Calculated properties

As3Ba4PPt8 (C222, #21); r2SCAN; cell volume 874.4 Å³; number of atoms in the cell 32
Mo3Ta5 (P4/mmm, #123); vdW-DF3-opt1; unit cell volume 133.5 Å³; number of formula units Z 1